First-principles data

crystal & symmetry & theory & result \\
\hline
Al$_4$Ta$_2$Sc & I4/mmm & r²SCAN & ρλ along the worst axis 18.8 ×10⁻¹⁶ Ω m² \\
Zn$_3$MoZr$_4$ & P4/mmm & r²SCAN & ρλ along the worst axis 24.1 ×10⁻¹⁶ Ω m² \\
SrCaN & R3m & r²SCAN+rVV10 & ρλ along the worst axis 292 ×10⁻¹⁶ Ω m² \\
Sn$_4$Pd$_2$Sr & Pnma & r²SCAN & ρλ along the worst axis 31.1 ×10⁻¹⁶ Ω m² \\
Zn$_4$Ag$_2$Cu & C2/m & r²SCAN & ρλ along the worst axis 13.9 ×10⁻¹⁶ Ω m² \\
PdCu14Ge & Amm2 & r²SCAN & ρλ along the worst axis 11.5 ×10⁻¹⁶ Ω m² \\
Bi$_2$AuBa$_4$ & R$\bar{3}$m & r²SCAN+rVV10 & ρλ along the worst axis 41.4 ×10⁻¹⁶ Ω m² \\
Pt3CuZn2 & P4/mmm & r²SCAN & ρλ along the worst axis 9.99 ×10⁻¹⁶ Ω m² \\
Sc$_2$C & P6$_3$/mmc & r²SCAN & ρλ along the worst axis 67.2 ×10⁻¹⁶ Ω m²; transport spin polarization P$_t$ 11 % \\
Zn$_6$HfY$_5$ & Immm & r²SCAN & ρλ along the worst axis 26.1 ×10⁻¹⁶ Ω m²; transport spin polarization P$_t$ -12 % \\
Ga$_3$PtZr$_4$ & Pmm2 & r²SCAN & ρλ along the worst axis 46.7 ×10⁻¹⁶ Ω m² \\
GaMg$_5$ & P$\bar{6}$m2 & r²SCAN & ρλ along the worst axis 12.6 ×10⁻¹⁶ Ω m² \\
PtRhRuNi & I$\bar{4}$m2 & r²SCAN & ρλ along the worst axis 13.0 ×10⁻¹⁶ Ω m² \\
Sn2TaNbTe4 & P-6m2 & r²SCAN+rVV10 & ρλ along the worst axis 63.3 ×10⁻¹⁶ Ω m² \\
Rh$_{19}$Sr$_5$P$_{12}$ & P$\bar{6}$2m & r²SCAN & ρλ along the worst axis 71.5 ×10⁻¹⁶ Ω m² \\
LaScIn2 & P4/mmm & r²SCAN & ρλ along the worst axis 30.1 ×10⁻¹⁶ Ω m²; transport spin polarization P$_t$ -11 % \\